{"compound": "Fe3Sn", "space_group": "#194", "method": "SevenNet-0 (machine-learned potential)", "conventional cell volume [Å³]": 111.0, "number of formula units Z": 2, "volume per atom [Å³]": 13.87}
{"compound": "MgZn2Cl6", "space_group": "C2/m", "method": "rVV10", "conventional cell volume [Å³]": 393.8, "number of atoms in the cell": 18}
{"compound": "K5Cr8S16", "space_group": "#166", "method": "DFT-r2SCAN", "conventional cell volume (hexagonal axes) [Å³]": 1936, "number of formula units Z": 3}
{"compound": "Cd5Ag", "space_group": "#123", "method": "MACE-MPA-0 (machine-learned potential)", "conventional cell volume (6 atoms) [Å³]": 128.5}
{"compound": "VOF3", "space_group": "I41/a", "method": "DFT-r2SCAN", "conventional cell volume [Å³]": 1036, "number of formula units Z": 16, "volume per atom [Å³]": 12.95}
{"compound": "Ag2GeTe2Se", "space_group": "Cc", "method": "DFT-r2SCAN", "conventional cell volume (24 atoms) [Å³]": 673.9, "volume per atom [Å³]": 28.08}
{"compound": "ZrTiO4", "space_group": "#141", "method": "PET-MAD-S 1.6 (machine-learned potential)", "conventional cell volume [Å³]": 295.2, "number of atoms in the cell": 24, "volume per atom [Å³]": 12.30}
{"compound": "BiI2Br", "space_group": "Immm", "method": "r2SCAN+D4", "conventional cell volume [Å³]": 327.8, "number of atoms in the cell": 8, "volume per atom [Å³]": 40.97}